[r2SCAN meta-GGA] La2Ni2Ge3 [Cmcm]: Ge 4s orbital occupancy per atom = 1.4, EF-referenced center of mass of the occupied Ge 4s partial DOS = -8.62 eV, Ge 4p orbital occupancy per atom = 2.9, EF-referenced center of mass of the occupied Ge 4p partial DOS = -2.80 eV